DFT results

Q: What does DFT-r2SCAN give for Pm3Ta2N6 (I4/mmm)?
A: The cell volume V (22 atoms) is 317.2 Å³.

Task: estimate the DFT-PBE result for LiC (Immm).
Answer: cell volume V (Z = 4) 93.98 Å³ and volume per atom 11.75 Å³

Task: estimate the DFT-r2SCAN result for KBa12Sr3Ir8Ta8O48 (F-43m).
Answer: cell volume V 4214 Å³, number of atoms in the cell 320 and volume per atom 13.17 Å³

Task: estimate the DFT (LDA) result for cubic NaTaO3 (Pm-3m).
Answer: cell volume V 60.00 Å³ and number of atoms in the cell 5